DFT results

cubic perovskite CoCaO<sub>3</sub> by r²SCAN (remark: doubtful) → net magnetic moment 2.49 μB per formula unit